DFT results

| crystal | space group | system | method | remark | result |
|---|---|---|---|---|---|
| Y2SbTe | Fd-3m | - | r2SCAN | - | density 5.965 g/cc; mean nearest-neighbour distance 3.073 Å; unit-cell edge length a 12.39 Å |
| BeSnP2 | I-42d | Be vacancy, in the growth that favours it most | r2SCAN with HSE06 band edges | further charges may be stable | energy of formation for net charge +3 with the electron chemical potential at the VBM 2.07 eV; energy of formation for net charge +2 with the electron chemical potential at the VBM 1.25 eV; energy of formation for net charge +1 with the electron chemical potential at the VBM 1.57 eV; energy of formation for net charge 0 with the electron chemical potential at the VBM 2.24 eV; energy of formation for net charge -1 with the electron chemical potential at the VBM 3.15 eV; energy of formation for net charge -2 with the electron chemical potential at the VBM 4.02 eV |
| C18H12Br4 | P-1 | -1.2% biaxial strain in the (001) plane | vdW-DF3-opt2 | - | computed minimum direct band gap 1.467 eV |
| Ruddlesden-Popper Ba2ZrO4 | I4/mmm | K on Ba's site | r2SCAN with HSE06 band edges | - | unpaired electron count at charge +1 0.00; unpaired electron count at charge 0 1; unpaired electron count at charge -1 0.00 |
| TiRhAs (titanium rhodium arsenide) | P6̄2m | - | HSE06 | - | lowest q = 0 optical phonon frequency ν_opt (minus sign if imaginary) -79.61 cm^-1 |
| orthorhombic NdNiO₃ | - | - | r2SCAN+U | - | density 7.48 g/cc |
| Sr2NCl3 | C2/m | - | r2SCAN+rVV10 | - | valence-band hole effective mass at an angle of 8° to c 2.1 m₀; hole mass 8° off the bc-plane normal 7.5 m₀; b-axis hole effective mass 9.7 m₀ |
| MnCoAs₂ (manganese cobalt arsenide) | Pnnm | - | r2SCAN | - | average partial charge on manganese by Bader partitioning 0.86 e; average partial charge on cobalt by Bader partitioning 0.27 e; average partial charge on arsenic by Bader partitioning -0.57 e |